DFT results

With DFT-r2SCAN, we obtain for Sc<sub>2</sub>ZrNbN<sub>4</sub> (P2/m, monoclinic) an unscreened intraband plasma energy of 5.81 eV, a lowest of the three principal unscreened plasma energies of 4.90 eV, a lowest bulk plasmon energy of 2.58 eV, an energy width of the transparent range above the plasmon of 0.00 eV, a −ε′/ε″ (633 nm) of 1.6 and a solar absorptivity of the opaque material of 35 %.
With r2SCAN+rVV10, we obtain for Ba<sub>5</sub>SnS<sub>6</sub> (C2/m, monoclinic) an energy above the convex hull of 55 meV atom⁻¹, a cohesive energy of the solid of 4.84 eV/atom, a mass per unit volume of 4.41 g/cm³ and a formation energy with SOC of -2.086 eV/atom.
Calculations on HfRhAu<sub>2</sub> (P4/nmm, tetragonal) with DFT-r2SCAN yield an absorptive part of the interband relative permittivity at 3 eV of 15 and an absorptive part of the interband relative permittivity at 5 eV of 11.
With OFR2, we obtain for Hf<sub>4</sub>AuSnN<sub>2</sub> (P-6m2, hexagonal) a theoretical bandgap of 0.00 eV.
Calculations on Cs2NaLuBi2 (Ibam) with r2SCAN+rVV10 yield an energy above the convex hull of 0.0 meV atom⁻¹, a cohesive energy of the solid of 2.80 eV/atom, a mass per unit volume of 5.84 g/cm³ and a formation energy with SOC of -0.728 eV/atom.
Calculations on PdAu (R-3m, rhombohedral) ((11-20)-plane biaxial strain: +3%) with DFT-r2SCAN yield a perpendicular strain ε<sub>⊥</sub> along the (11-20) normal of -2.753 %.
Calculations on Ta on the vanadium site (Ta<sub>V</sub>) in VAu<sub>3</sub> (Pmmn, orthorhombic) (site fraction 1/8) with DFT-r2SCAN yield an electronic DOS in a window of about ±0.4 eV centered on the Fermi energy of 0.609 states/eV per atom, a spin polarization ratio near the Fermi energy of 11.24 %, a M<sub>tot</sub> per cell of 2.381 Bohr magnetons and a maximum spin magnetic moment on a single atom of 2.372 Bohr magnetons.
Calculations on ZnAl2Se2S2 (C2) (at 600 K) with DFT-r2SCAN yield a lattice thermal conductivity (k<sub>L</sub>) of 5.0 W/m·K, a k<sub>L</sub> (no isotope scattering) of 5.1 W/m·K, a lattice contribution to the thermal conductivity with 100 nm grains of 2.9 W/m·K, a phonon thermal diffusivity D<sub>ph</sub> of 2.8 mm²/s, a C<sub>V</sub> per unit volume of 1.78 MJ/(m³ K) and a heat-capacity-weighted mean anharmonic linewidth relative to frequency (%) of 2.0.